Calculated properties

formula; symmetry; functional; result
tetragonal Ra2AcNbO6; I4/m, #87; r2SCANh; cell volume V (20 atoms) 344.8 Å³
tetragonal La2Pd2Cd; P4/mbm, #127; DFT-PBE; cell volume V (Z = 2) 251.4 Å³
trigonal HfTaZr; P3m1, #156; DFT-PBEsol; cell volume V (3 atoms) 60.50 Å³
orthorhombic Mg2ZnSn3O6; Fmm2, #42; DFT-r2SCAN; "cell volume V 793.4 Å³; number of formula units Z 4"
Sc2Co4MgZn; Amm2; PET-OMat-S (machine-learned potential); "cell volume V 221.8 Å³; number of formula units Z 2"
Cd4Te3Se; I-42m; DFT-HSE06; "cell volume V 540.2 Å³; number of atoms in the cell 16"
tetragonal Na2O; P42/mnm, #136; PET-MAD-S 1.6 (machine-learned potential); "cell volume V 97.89 Å³; number of atoms in the cell 6"
Cu3Au-type HfPt3; -; DFT-PBEsol; cell volume V (Z = 1) 63.06 Å³
rhombohedral YScO3; R3c, #161; LAK; "cell volume V (hexagonal axes) 397.0 Å³; number of atoms in the cell 30"
monoclinic Pb2UO5; C2/c, #15; DFT-r2SCAN; "cell volume V 535.0 Å³; number of atoms in the cell 32"
orthorhombic SrZrO3; Cmcm, #63; rigid-ion Morse (force field); "cell volume V 563.0 Å³; number of formula units Z 8; volume per atom 14.07 Å³"
trigonal Tl3Ca2HgF9; P-3m1, #164; DFT-r2SCAN; cell volume V (15 atoms) 268.6 Å³